Computed values

Calculations on Ag1 Pt1 Ti1 [P4/nmm, No. 129] with PBEsol yield a volume of the unit cell of 95.34 Å³ and a number of formula units Z of 2. With PBE, we obtain for Al1 Ga1 O6 Sc2 [R3, No. 146] a volume of the unit cell (hexagonal axes) of 316.7 Å³ and a number of formula units Z of 3.